Ca-Au-Ga compound CaAu<sub>2</sub>Ga (R-3m); r²SCAN; cell volume (hexagonal axes) 257.6 Å³; number of formula units Z 3
lithium niobium bismuth oxide Li<sub>2</sub>NbBiO<sub>6</sub> (R3); SevenNet-l3i5 (machine-learned potential); volume of the conventional unit cell (hexagonal axes, 30 atoms) 371.6 Å³; volume per atom 12.39 Å³
YSnSbO<sub>6</sub> (P4<sub>2</sub>nm); HSE; unit cell volume (18 atoms) 228.6 Å³
NiCO3 (R-3c); MACE-MPA-0 (machine-learned potential); unit cell volume (hexagonal axes) 275.3 Å³; number of formula units Z 6
B2 RuZr (Pm-3m); r²SCAN; cell volume 34.67 Å³; number of atoms in the cell 2
LaYCu2Ga2 (P-3m1); HSE; unit cell volume (6 atoms) 126.4 Å³
orthorhombic strontium plumbate (Pnma); LDA; volume of the unit cell (Z = 4) 284.4 Å³; volume per atom 14.22 Å³
lithium magnesium hafnium oxide Li<sub>2</sub>MgHfO<sub>4</sub> (I-4m2); r²SCAN; cell volume 156.6 Å³; number of atoms in the cell 16